DFT results

Crystal & Symmetry & Case & Method & Remark & Result \\
\hline
AlLaSn & I4/mmm, #139 & - & SevenNet-0 (machine-learned potential) & - & lowest optical phonon at the zone centre (negative if imaginary) 56.55 cm⁻¹ \\
Ga5N3As2 & R3m & +2% biaxial strain in the (10-10) plane, other dimensions held & CHGNet 0.3.0 (machine-learned potential) & - & lowest optical phonon at the zone centre (negative if imaginary) 29.37 cm⁻¹ \\
CsSnGaF6 & P1, #1 & -3.6% uniaxial strain along [001] & HSE06 & doubtful: this method may have relaxed the cell to another structure than the given one & lowest optical phonon at the zone centre (negative if imaginary) 18.33 cm⁻¹ \\
OsPt2 & P-3m1, #164 & - & HSE06 & - & lowest optical phonon at the zone centre (negative if imaginary) 80.03 cm⁻¹ \\
ZrAgAl & Imma, #74 & - & EAM (force field) & - & lowest optical phonon at the zone centre (negative if imaginary) 60.16 cm⁻¹ \\
Ir3Co & Pm-3m, #221 & on the lattice of Ir3Rh & HSE12s & - & lowest optical phonon at the zone centre (negative if imaginary) 121.0 cm⁻¹ \\
KInSTe & Cc, #9 & on the lattice of AgInSTe & HSE06 & - & lowest optical phonon at the zone centre (negative if imaginary) 47.79 cm⁻¹ \\
K2VI3F & Immm, #71 & - & HSE06 & - & lowest optical phonon at the zone centre (negative if imaginary) 34.45 cm⁻¹ \\
NiSnF6 & R-3, #148 & at 10 GPa & HSEsol & - & lowest optical phonon at the zone centre (negative if imaginary) 155.7 cm⁻¹ \\
PbSe2 & I4/mcm & - & optB88-vdW & - & lowest optical phonon at the zone centre (negative if imaginary) -30.40 cm⁻¹ \\
K2NaYI6 & R3 & - & PET-MAD-S 1.6 (machine-learned potential) & - & lowest optical phonon at the zone centre (negative if imaginary) 26.50 cm⁻¹ \\
MnAsS4 & C2/m, #12 & - & rVV10 & - & lowest optical phonon at the zone centre (negative if imaginary) 115.4 cm⁻¹ \\
Fe4Co2PdNi & P4mm, #99 & - & MACE-MPA-0 (machine-learned potential) & doubtful: it relaxed to a cell whose proportions differ from the given one's by over 8% & lowest optical phonon at the zone centre (negative if imaginary) 82.58 cm⁻¹ \\
MgAs2O6 & C2/m, #12 & - & MACE-MPA-0 (machine-learned potential) & - & lowest optical phonon at the zone centre (negative if imaginary) 93.09 cm⁻¹ \\
TaMo3 & Immm, #71 & +1.5% shear strain between [010] and [001] & HSE06 & - & lowest optical phonon at the zone centre (negative if imaginary) 168.8 cm⁻¹ \\
MoAs2 & C2/m, #12 & -1.6% biaxial strain in the (001) plane & PET-MAD-S 1.6 (machine-learned potential) & - & lowest optical phonon at the zone centre (negative if imaginary) 140.7 cm⁻¹ \\
MoNi4 & R-3m, #166 & - & r2SCAN & - & lowest optical phonon at the zone centre (negative if imaginary) 83.97 cm⁻¹ \\
VCrIr10 & Imm2, #44 & - & PET-OMat-S (machine-learned potential) & - & lowest optical phonon at the zone centre (negative if imaginary) 105.2 cm⁻¹ \\
AlInN2 & P-4m2 & +3% uniaxial strain along [100], other dimensions held & PBEsol & - & lowest optical phonon at the zone centre (negative if imaginary) 200.3 cm⁻¹ \\
Cu2GeS2Te & Imm2, #44 & -1% uniaxial strain along [010] & PBEsol & - & lowest optical phonon at the zone centre (negative if imaginary) 66.77 cm⁻¹ \\
K2SrMgBi2 & P-4m2, #115 & - & LDA & - & lowest optical phonon at the zone centre (negative if imaginary) 48.41 cm⁻¹ \\
InRhPdZn & F-43m, #216 & on the lattice of CdRhPdZn & PET-OMAD-S (machine-learned potential) & - & lowest optical phonon at the zone centre (negative if imaginary) 144.4 cm⁻¹ \\
YRhNiB2C & I-4m2, #119 & - & PBEsol & - & lowest optical phonon at the zone centre (negative if imaginary) 120.2 cm⁻¹; resistivity from phonons at 300 K (in the basal plane) 14.81 μΩ cm; resistivity from phonons at 300 K (along c) 13.50 μΩ cm; electron-phonon coupling constant λ 0.206; electrons' mean free path at 300 K 15.72 nm \\
Ti3Pt2Al & P4/mmm, #123 & - & PBEsol & - & lowest optical phonon at the zone centre (negative if imaginary) 68.70 cm⁻¹ \\